monoclinic LiNp2F8 (space group C2/m)
functional: r²SCAN
energy above the convex hull: 54 meV atom⁻¹
cohesive energy of the solid: 5.47 eV per atom
electronic DOS g(EF): 0.64 per eV per atom
bare electronic specific heat coefficient γ: 16.5 mJ/(mol K²)
crystal density: 6.40 g/cm3
formation enthalpy with spin-orbit coupling: -3.870 eV per atom

triclinic ZnNiP2O7 (space group P-1)
functional: r2SCAN+U
heat capacity at 50 K and constant volume: 23 J/(mol K)
heat capacity at 100 K and constant volume: 70 J/(mol K)
heat capacity at 200 K and constant volume: 139 J/(mol K)
heat capacity at 298 K and constant volume: 179 J/(mol K)
heat capacity at 600 K and constant volume: 236 J/(mol K)
heat capacity at 1000 K and constant volume: 258 J/(mol K)